| crystal | space group | method | result |
|---|---|---|---|
| Y4Te4O26S4 | P-1, No. 2 | r2SCAN meta-GGA | hole effective mass at 2° from the c* axis 4.0 mₑ; valence-band hole effective mass at an angle of 4° to a 7.1 mₑ; hole mass 4° off the (010) normal 15 mₑ |
| AgSbSe2F6 | C2/c, No. 15 | r2SCAN meta-GGA | effective mass of holes in the c direction 3.1 mₑ |
| In2Zn3S6 | P3m1, No. 156 | r2SCAN+rVV10 | m* of holes parallel to the (001) plane 0.61 mₑ |
| Nb2TaO7F | Cmmm, No. 65 | r2SCAN meta-GGA | effective mass of holes in the c direction 1.4 mₑ; m*_h,a 2.4 mₑ; m*_h,b 5.8 mₑ |
| TaGaLi4O6 | C2, No. 5 | r2SCAN meta-GGA | hole effective mass at 2° from the c* axis 1.5 mₑ; valence-band hole effective mass at an angle of 2° to a 3.6 mₑ; m*_h,b 8.4 mₑ |
| PuAl2Cl8 | C2/c, No. 15 | r2SCAN+rVV10 | effective mass of holes at 3° to the c-axis 31 mₑ |
| Pu2Tl3NaSe6 | C2/m, No. 12 | r2SCAN+rVV10 | hole effective mass at 10° from the c* axis 0.92 mₑ; m*_h,b 1.6 mₑ; valence-band hole effective mass at an angle of 10° to a 5.7 mₑ |
| RhScO3 | P21/c, No. 14 | r2SCAN meta-GGA | valence-band hole effective mass at an angle of 5° to a 1.6 mₑ; m*_h,b 2.9 mₑ; hole effective mass at 5° from the c* axis 3.7 mₑ |
| InTl4Cl5 | I4, No. 79 | r2SCAN+rVV10 | m* of holes parallel to the (001) plane 1.9 mₑ; effective mass of holes in the c direction 1.0 mₑ |
| C13H14N4O5 | P-1, No. 2 | r2SCAN+rVV10 | effective mass of holes at 14° to the c-axis 6.6 mₑ; valence-band hole effective mass at an angle of 23° to a 42 mₑ |
| USc3Tl3S8 | R-3m, No. 166 | r2SCAN+rVV10 | m* of holes parallel to the (001) plane 8.2 mₑ; effective mass of holes in the c direction 11 mₑ |
| AgInBr4 | P-42c | r2SCAN+rVV10 | m* of holes parallel to the (001) plane 2.4 mₑ; effective mass of holes in the c direction 2.9 mₑ |